* H2Br3 (Fdd2): rVV10 (remark: doubtful) formation energy per atom -0.14 eV atom⁻¹
* Al2B5 (C2/m): r²SCAN formation energy per atom -0.04 eV atom⁻¹
* K3Na2TlF9 (P-3m1): r²SCAN formation energy per atom -2.51 eV atom⁻¹
* strontium hexagallate (P6_3mc): r²SCAN formation energy per atom -2.17 eV atom⁻¹
* YScHfSe5 (P3m1): r2SCAN+rVV10 formation energy per atom -1.80 eV atom⁻¹
* As3PSe6 (Pm): HSE06+D3(BJ) formation energy per atom -0.06 eV atom⁻¹
* In2SiSe (I-42d): r2SCANh formation energy per atom -0.29 eV atom⁻¹
* Ca2MgCu4Ga3 (P-4m2): r²SCAN formation energy per atom -0.28 eV atom⁻¹
* NbRh2Co (P4/mmm): RPA@r2SCAN (remark: doubtful: it includes the strain energy of another functional's geometry) formation energy per atom -0.38 eV atom⁻¹
* MgCu2SiS4 (Pmn2_1): r²SCAN formation energy per atom -0.87 eV atom⁻¹
* La2Cr2C3 (C2/m): RPA@r2SCAN formation energy per atom -0.19 eV atom⁻¹
* TiV5Mn4 (P4/mmm): r²SCAN formation energy per atom -0.16 eV atom⁻¹
* Cu2GaAlOSe3 (P1): LDA formation energy per atom -0.78 eV atom⁻¹
* Cr(OH)F (P212121): r2SCAN+U formation energy per atom -1.90 eV atom⁻¹
* U2Pt2Sn (P42/mnm): r²SCAN formation energy per atom -0.83 eV atom⁻¹
* IrSI (Pmmn): r2SCAN+rVV10 formation energy per atom -0.30 eV atom⁻¹